Computed values

We ran revPBE+D3 on fluorite-type LuH2 (Fm-3m) and found that its unit cell volume (Z = 4) is 121.0 Å³ and its volume per atom is 10.08 Å³.

We ran r2SCAN meta-GGA on body-centered cubic Mo and found that its volume of the unit cell (2 atoms) is 31.39 Å³.

When Mn₂RuGe (#40) is calculated with PET-OMat-S (machine-learned potential), the cell volume is 204.5 Å³ and the number of formula units Z is 4.

We ran r2SCAN meta-GGA on YGa₂ (#141) and found that its volume of the conventional unit cell (12 atoms) is 250.2 Å³.